compound & space group & method & result \\
\hline
NaCoNbSe3 & P2_1/m & r²SCAN & electrons per atom (filled shells, Co 3d) 7.8; band centre from the valence band top (filled shells, Co 3d) -2.31 eV; electrons per atom (filled shells, Nb 4d) 4.1; band centre from the valence band top (filled shells, Nb 4d) -3.28 eV; electrons per atom (filled shells, Se 4p) 4.6; band centre from the valence band top (filled shells, Se 4p) -3.69 eV \\
AcSnF7 & P21 & r²SCAN & electrons per atom (filled shells, Ac 6d) 0.8; band centre from the valence band top (filled shells, Ac 6d) -1.89 eV; electrons per atom (filled shells, Ac 5f) 0.4; band centre from the valence band top (filled shells, Ac 5f) -1.31 eV; electrons per atom (filled shells, Sn 5s) 0.5; band centre from the valence band top (filled shells, Sn 5s) -5.43 eV \\
yttrium oxycyanamide & P-3m1 & r²SCAN & electrons per atom (filled shells, Y 4d) 1.2; band centre from the valence band top (filled shells, Y 4d) -2.80 eV; electrons per atom (filled shells, C 2p) 1.9; band centre from the valence band top (filled shells, C 2p) -4.52 eV; electrons per atom (filled shells, O 2p) 4.9; band centre from the valence band top (filled shells, O 2p) -2.06 eV \\
zinc hexafluorosilicate & P-31c & r²SCAN & electrons per atom (filled shells, Zn 3d) 10; band centre from the valence band top (filled shells, Zn 3d) -2.28 eV; electrons per atom (filled shells, Si 3p) 0.6; band centre from the valence band top (filled shells, Si 3p) -4.62 eV; electrons per atom (filled shells, F 2p) 5.7; band centre from the valence band top (filled shells, F 2p) -2.38 eV \\
Ac2Ni2Se & R-3m & r²SCAN+rVV10 & electrons per atom (filled shells, Ac 6d) 2.2; electrons per atom (filled shells, Ac 5f) 0.4; band centre from the Fermi level (filled shells, Ac 5f) -2.53 eV; electrons per atom (filled shells, Ni 3d) 8.8; band centre from the Fermi level (filled shells, Ni 3d) -1.90 eV; electrons per atom (filled shells, Se 4p) 4.5 \\
AgMo3O4(PO4)3 & P-1 & r²SCAN+U & electrons per atom (filled shells, O 2p) 4.9; band centre from the valence band top (filled shells, O 2p) -4.01 eV \\
Na2VO(P2O7) & P21/c & r²SCAN+U & electrons per atom (filled shells, V 3d) 3.0; band centre from the valence band top (filled shells, V 3d) -3.16 eV; electrons per atom (filled shells, P 3p) 1.1; band centre from the valence band top (filled shells, P 3p) -6.43 eV; electrons per atom (filled shells, O 2p) 5.0; band centre from the valence band top (filled shells, O 2p) -3.94 eV \\
Rb5LaMo4O16 & P2/m & r²SCAN & electrons per atom (filled shells, Mo 4d) 3.4; band centre from the valence band top (filled shells, Mo 4d) -3.31 eV; electrons per atom (filled shells, O 2p) 4.8; band centre from the valence band top (filled shells, O 2p) -1.64 eV \\